Simulation summary

Compound	Space group	System	Method	Remark	Result
La6Cu2SiGeSe14	P3	-1.2% uniaxial strain along [1-100]	r²SCAN	-	lowest Γ-point phonon frequency excluding acoustic modes (imaginary reported as negative) 42.16 cm⁻¹
SrHfPtAs2	I-4m2	-	HSE06	-	lowest Γ-point phonon frequency excluding acoustic modes (imaginary reported as negative) 38.73 cm⁻¹
LiSrAs	P4/nmm	on the lattice of LiSrP	HISS+SOC	-	lowest Γ-point phonon frequency excluding acoustic modes (imaginary reported as negative) 99.50 cm⁻¹
BeCdSe2	Cm	at 0.5 GPa	r²SCAN	-	lowest Γ-point phonon frequency excluding acoustic modes (imaginary reported as negative) 39.00 cm⁻¹; mean electronic dielectric constant ε∞ 6.154; directionally averaged long-wavelength refractive index 2.481
WMnFeAl	F-43m	-	HSE06	-	lowest Γ-point phonon frequency excluding acoustic modes (imaginary reported as negative) 187.2 cm⁻¹
Co3Ni	Pm-3m	at 4.5 GPa	PET-OMat-S (machine-learned potential)	-	lowest Γ-point phonon frequency excluding acoustic modes (imaginary reported as negative) 189.1 cm⁻¹
Rb2MgGeTe4	I-42m	-	PET-OMAD-S (machine-learned potential)	-	lowest Γ-point phonon frequency excluding acoustic modes (imaginary reported as negative) 43.64 cm⁻¹
VMoGe3As	Cm	-	MACE-MPA-0 (machine-learned potential)	-	lowest Γ-point phonon frequency excluding acoustic modes (imaginary reported as negative) 75.29 cm⁻¹
Nb5WCo4	P4/mmm	-	PET-OMat-S (machine-learned potential)	doubtful: it relaxed to a cell whose proportions differ from the given one's by over 8%	lowest Γ-point phonon frequency excluding acoustic modes (imaginary reported as negative) 51.65 cm⁻¹
AsSeF	P21/m	-	r2SCAN+D3(BJ)	-	lowest Γ-point phonon frequency excluding acoustic modes (imaginary reported as negative) 53.47 cm⁻¹
Rh2PtInB	P4/mmm	-	MACE-MPA-0 (machine-learned potential)	-	lowest Γ-point phonon frequency excluding acoustic modes (imaginary reported as negative) 80.33 cm⁻¹
Ge2TeSe4S2	C2	-3% uniaxial strain along [010], other dimensions held	r2SCAN+rVV10	-	lowest Γ-point phonon frequency excluding acoustic modes (imaginary reported as negative) 63.11 cm⁻¹